Simulation summary

* HfZrNb2 [Cmm2]: r2SCAN energy above hull 115 meV/atom, cohesive energy 6.13 eV/atom, states at Fermi level 1.37 per eV per atom, unenhanced Sommerfeld coefficient 12.88 mJ/(mol K²), density 9.31 g/cm³, formation energy with spin-orbit coupling 0.102 eV/atom
* Y2Mg3 [P4/mmm]: r2SCAN energy above hull 20 meV/atom, cohesive energy 2.76 eV/atom, states at Fermi level 0.58 per eV per atom, unenhanced Sommerfeld coefficient 6.80 mJ/(mol K²), density 3.12 g/cm³
* Ca₂ZrPd₉ [P4/mmm, #123]: r2SCAN energy above hull 22 meV/atom, cohesive energy 4.54 eV/atom, states at Fermi level 0.51 per eV per atom, unenhanced Sommerfeld coefficient 14.3 mJ/(mol K²), density 9.34 g/cm³
* PdPtIn [P2₁/m, #11]: r2SCAN energy above hull 88 meV/atom, cohesive energy 4.52 eV/atom, states at Fermi level 0.40 per eV per atom, unenhanced Sommerfeld coefficient 2.82 mJ/(mol K²), density 13.85 g/cm³, formation energy with spin-orbit coupling -0.437 eV/atom
* Fe₆CoPd₅ [Immm, #71]: r2SCAN energy above hull 59 meV/atom, cohesive energy 4.52 eV/atom, states at Fermi level 0.69 per eV per atom, unenhanced Sommerfeld coefficient 19.4 mJ/(mol K²), density 9.59 g/cm³
* Ti4GeC2Bi [P-6m2]: r2SCAN energy above hull 85 meV/atom, cohesive energy 5.73 eV/atom, states at Fermi level 0.55 per eV per atom, unenhanced Sommerfeld coefficient 10.40 mJ/(mol K²), density 7.06 g/cm³, formation energy with spin-orbit coupling -0.707 eV/atom
* Hf₃Ag₄ [I4/mmm, #139]: r2SCAN energy above hull 27 meV/atom, cohesive energy 4.43 eV/atom, states at Fermi level 0.32 per eV per atom, unenhanced Sommerfeld coefficient 5.32 mJ/(mol K²), density 12.12 g/cm³, formation energy with spin-orbit coupling -0.068 eV/atom
* ThCoGa₄ [Cmcm, #63]: r2SCAN energy above hull 9 meV/atom, cohesive energy 4.13 eV/atom, states at Fermi level 0.40 per eV per atom, unenhanced Sommerfeld coefficient 5.70 mJ/(mol K²), density 8.94 g/cm³, formation energy with spin-orbit coupling -0.464 eV/atom
* Ba₂RhZn₃Ge₄ [P4̄m2, #115]: r2SCAN energy above hull 102 meV/atom, cohesive energy 3.38 eV/atom, states at Fermi level 0.59 per eV per atom, unenhanced Sommerfeld coefficient 13.9 mJ/(mol K²), density 6.74 g/cm³
* Cu4Zn3Al2 [P-3m1]: r2SCAN energy above hull 36 meV/atom, cohesive energy 3.16 eV/atom, states at Fermi level 0.15 per eV per atom, unenhanced Sommerfeld coefficient 3.24 mJ/(mol K²), density 7.28 g/cm³
* Rb3AgMn2Br9 [P-3m1]: r2SCAN+U+rVV10 energy above hull 18 meV/atom, states at Fermi level 0.13 per eV per atom, unenhanced Sommerfeld coefficient 4.5 mJ/(mol K²), density 4.39 g/cm³
* Sr₂Ag₄Sn₃Bi [P4̄m2, #115]: r2SCAN energy above hull 55 meV/atom, cohesive energy 3.06 eV/atom, states at Fermi level 0.40 per eV per atom, unenhanced Sommerfeld coefficient 9.3 mJ/(mol K²), density 7.40 g/cm³, formation energy with spin-orbit coupling -0.345 eV/atom
* LaZrSe3 [Cmcm]: r2SCAN+rVV10 energy above hull 48 meV/atom, cohesive energy 5.62 eV/atom, states at Fermi level 0.34 per eV per atom, unenhanced Sommerfeld coefficient 4.00 mJ/(mol K²), density 6.22 g/cm³
* ZrRhZn₂ [Pmmn, #59]: r2SCAN energy above hull 36 meV/atom, cohesive energy 4.07 eV/atom, states at Fermi level 0.40 per eV per atom, unenhanced Sommerfeld coefficient 3.76 mJ/(mol K²), density 8.63 g/cm³
* Cu₂GaTe₂Se [Cc, #9]: r2SCAN+rVV10 energy above hull 15 meV/atom, cohesive energy 3.47 eV/atom, states at Fermi level 0.42 per eV per atom, unenhanced Sommerfeld coefficient 5.94 mJ/(mol K²), density 6.06 g/cm³, formation energy with spin-orbit coupling -0.299 eV/atom
* Zr2CoCu [P4/mmm]: r2SCAN energy above hull 39 meV/atom, cohesive energy 5.20 eV/atom, states at Fermi level 0.69 per eV per atom, unenhanced Sommerfeld coefficient 6.52 mJ/(mol K²), density 7.46 g/cm³